Task: estimate the r2SCAN result for a self-trapped hole (STH) in AgZnGaS₃ (Cm) (remark: no self-trapped carrier was found).
Answer: trapping energy 0.00 eV

Task: estimate the r2SCAN result for electron self-trapping in LiCuO (I4/mmm) (remark: no self-trapped carrier was found).
Answer: trapping energy 0.00 eV

Task: estimate the r2SCAN+rVV10 result for a self-trapped hole (STH) in Cd₃BeTe₄ (P4̄3m) (remark: no self-trapped carrier was found).
Answer: trapping energy 0.00 eV

Q: What does r2SCAN give for a self-trapped hole (STH) in MgSnN₂ (I4̄2d) (remark: no self-trapped carrier was found)?
A: The trapping energy is 0.00 eV.